compound  space group  method  remark  mixing enthalpy with respect to F-43m AlAs and F-43m AlSb [meV atom⁻¹]
Al2SbAs  P-4m2, no. 115  revPBE+D3(BJ)  doubtful: it includes the strain energy of another functional's geometry  32.00